Simulation summary

matlockite-type barium bromide fluoride [P4/nmm, #129] by r²SCAN+rVV10 => isochoric specific heat at 298 K 0.302 J/(g K)
Y2MgMnO6 [P21/c] by r²SCAN+U => isochoric specific heat at 298 K 0.532 J/(g K)
AgCr3O8 [C2/m, #12] by r²SCAN+U => isochoric specific heat at 298 K 0.554 J/(g K)
fluorite-type strontium dichloride by r²SCAN+rVV10 => isochoric specific heat at 298 K 0.453 J/(g K)
Ga2SiTe [I-42d, #122] by r²SCAN+rVV10 => isochoric specific heat at 298 K 0.310 J/(g K)
K2Pb3(CO3)3F2 [P63/mmc, #194] by r²SCAN+rVV10 => isochoric specific heat at 298 K 0.374 J/(g K)
LaVO4 [P21/c] by DFT (r2SCAN) => isochoric specific heat at 298 K 0.443 J/(g K)
MnCrF4 [P21/c, #14] by r²SCAN+U => isochoric specific heat at 298 K 0.709 J/(g K)
CaGa4O7 [C2/c] by DFT (r2SCAN) => isochoric specific heat at 298 K 0.517 J/(g K)
Na2PdP2O7 [C2/c] by DFT (r2SCAN) => isochoric specific heat at 298 K 0.624 J/(g K)
Ba(BrO3)2 [C2/c] by DFT (r2SCAN) => isochoric specific heat at 298 K 0.443 J/(g K)
Y2Co(SO4)2(TeO3)2 [P-1, #2] by r²SCAN+U => isochoric specific heat at 298 K 0.473 J/(g K)
ZnNiP4O12 [C2/c, #15] by r²SCAN+U => isochoric specific heat at 298 K 0.646 J/(g K)
Cs3Sc2Cl9 [R-3c] by r²SCAN+rVV10 => isochoric specific heat at 298 K 0.409 J/(g K)
MgCdSeS [R3m, #160] by r²SCAN+rVV10 => isochoric specific heat at 298 K 0.372 J/(g K)
MgHgS2 [R3m] by DFT (r2SCAN) => isochoric specific heat at 298 K 0.314 J/(g K)
CaSi2B2O8 [Pnma, #62] by DFT (r2SCAN) => isochoric specific heat at 298 K 0.744 J/(g K)
Sr2V3O9 [Cc] by r²SCAN+U => isochoric specific heat at 298 K 0.554 J/(g K)
ZnIn2Te3S [P1] by r²SCAN+rVV10 => isochoric specific heat at 298 K 0.235 J/(g K)
V2OF5 [P1] by r²SCAN+U => isochoric specific heat at 298 K 0.751 J/(g K)
K2HgSnSe4 [I-42m, #121] by r²SCAN+rVV10 => isochoric specific heat at 298 K 0.271 J/(g K)
La3CoAlS7 [P63, #173] by DFT (r2SCAN) => isochoric specific heat at 298 K 0.376 J/(g K)
NaAgO [I4/mmm] by DFT (r2SCAN) => isochoric specific heat at 298 K 0.444 J/(g K)
Ba2Bi2Si4O13 [C2/c, #15] by DFT (r2SCAN) => isochoric specific heat at 298 K 0.365 J/(g K)
Al5As3S3 [Pmm2, #25] by DFT (r2SCAN) => isochoric specific heat at 298 K 0.518 J/(g K)
GdTa3O9 [C2/m, #12] by DFT (r2SCAN) => isochoric specific heat at 298 K 0.289 J/(g K)
SrSnV2O8 [C2/c, #15] by DFT (r2SCAN) => isochoric specific heat at 298 K 0.503 J/(g K)
MnCr(PO4)2 [P21/m, #11] by r²SCAN+U => isochoric specific heat at 298 K 0.643 J/(g K)
tetragonal CsPb2Cl5 [I4/mcm] by r²SCAN+rVV10 => isochoric specific heat at 298 K 0.268 J/(g K)
MgCd2S3 [Imm2, #44] by DFT (r2SCAN) => isochoric specific heat at 298 K 0.394 J/(g K)
MgCd7Te8 [F-43m] by r²SCAN+rVV10 => isochoric specific heat at 298 K 0.212 J/(g K)
Mg2PdO4 [Imma, #74] by DFT (r2SCAN) => isochoric specific heat at 298 K 0.573 J/(g K)